Computed values

C11H16O5 in P-1 | r2SCAN+rVV10 shifted to the HSE06 gap | refractive index at 589 nm (at 9° from b): 1.57 | refractive index at 589 nm (at 43° from c): 1.61 | refractive index at 589 nm (at 23° from a): 1.65
Y2CoRu2 in Immm | DFT (PBEsol) | energy of formation: -0.18 eV/atom
EuPd3S4 in Pm-3n | r2SCAN meta-GGA | site moments (Eu): 6.53 μB
NbTa5Mo6 in Immm, at 9 GPa | r2SCAN meta-GGA | density of states within about 0.4 eV of the Fermi level: 0.671 states/eV per atom
Y2Ga2Sn in Cmmm | r2SCAN meta-GGA | electrons per atom (filled shells, Y 4d): 2.1 | band centre from the Fermi level (filled shells, Y 4d): -2.11 eV | electrons per atom (filled shells, Ga 4s): 1.0 | band centre from the Fermi level (filled shells, Ga 4s): -7.20 eV | electrons per atom (filled shells, Ga 4p): 2.4 | band centre from the Fermi level (filled shells, Ga 4p): -3.03 eV
TaNi2Sb2 in Pnma | r2SCAN+rVV10 | absorption of a small sphere in water (400 to 700 nm): 9.4 μm²/μm³ | absorption of a small sphere in water (700 to 1350 nm): 5.0 μm²/μm³
CsTiI3 in P63/mmc, +1% biaxial strain in the (10-10) plane | PBEsol+DMFT | largest lasting moment of a d shell in the paramagnet: 1.818 μB | largest instantaneous moment of a d shell: 2.068 μB
TiTaN in Pnma | r2SCAN meta-GGA | states at the Fermi level per eV per atom of its element (Ti 3d): 0.40 | states at the Fermi level per eV per atom of its element (Ta 5d): 0.35 | states at the Fermi level per eV per atom of its element (N 2p): 0.054
Mg3Pd2As2 in Pbcm | r2SCAN meta-GGA | states at the Fermi level: 0.17 per eV per atom
Mg2HfAs in Pmm2 | r2SCAN+rVV10 | density: 5.97 g/cm³ | energy above competing phases: 76 meV/atom | cohesive energy: 3.87 eV/atom | states at Fermi level: 0.35 per eV per atom
Ag3Al in Cmmm | HSE06 hybrid DFT | volume: 17.0 Å³/atom
InTe2 in P63/mmc | r2SCAN+rVV10 | net moment: 0.00 μB/atom
Pnma Co2Si (001)/Fm-3m BaO (100) interface | r2SCAN+rVV10 (remark: this method failed a lab check: work of separation) | work of separation: 0.93 J/m²
YTe3 in Cmcm | r2SCAN+rVV10 | bulk modulus: 46 GPa
Cd0.979Sr0.021S in P63mc, randomly mixed alloy | HSE06 hybrid DFT | calculated band gap: 2.26 eV
Rh2Al5 in P63/mmc, V_Rh^0 center, site 2c at 1/3 2/3 0.25, Rh-rich | r2SCAN meta-GGA | unrelaxed formation energy: 3.58 eV | change of net moment: 0.0 μB
NbMoSe3Te in P3m1, -2% biaxial strain in the (0001) plane | DFT-LDA | density of states within about 0.2 eV of the Fermi level: 0.528 states/eV per atom
LiCeCuCl6 in P-1 | r2SCAN meta-GGA | spin polarisation at Fermi level: 100 %
Te2I in Pnma | r2SCAN+rVV10 | distance to the next valence band: 0.00 eV
BaAgSb in P63/mmc | r2SCAN+rVV10, harmonic | lowest optical phonon at Γ (negative if imaginary) by r2SCAN: 58 cm⁻¹ | highest phonon at Γ without the LO shift by r2SCAN: 147 cm⁻¹ | lowest phonon among the waves that double the cell (negative if imaginary) by r2SCAN: 35 cm⁻¹ | most imaginary phonon (negative, or 0 if there is none) by r2SCAN: 0 cm⁻¹ | top of the phonon spectrum by r2SCAN: 161 cm⁻¹ | mean phonon frequency by r2SCAN: 91 cm⁻¹
BaZnSn in P63/mmc, hole carriers | r2SCAN + spin-orbit coupling (remark: The undoped crystal's own electrons and holes change the coefficient by 10 μV/K or more up to 10²⁰ per cm³ at 300 K, up to 10²⁰ at 600 K and up to 10²¹ at 900 K, and the second set's often at heavier doping and lower temperature too. Those values, of which some even have their sign reversed, hang on the overlap, and on giving electrons and holes the same relaxation time. r2SCAN can close a real gap) | Seebeck coefficient at 900 K (doping 1e+19 per cm³): -9 μV/K | Seebeck coefficient at 900 K (doping 1e+21 per cm³): 38 μV/K
Ca6Ag16N in Im-3m, (1 1 0) facet, outermost layer half a layer of Ca, subsurface Ag and, on the other side, outermost layer half a layer of Ca, subsurface Ca2Ag4N | r2SCAN meta-GGA | mean surface energy: 0.90 J/m² | mean tensile surface stress averaged over directions: 0.7 N/m
Mg2MnGaN4 in Pmn21 | r2SCAN meta-GGA | nearest neighbours (Mn–N): 1.76 Å | nearest neighbours (Ga–N): 1.92 Å | nearest neighbours (Mg–N): 2.04 Å
Zr2TiWS8 in P-3m1 | r2SCAN+D3(BJ) | density of states within about 0.4 eV of the Fermi level: 0.253 states/eV per atom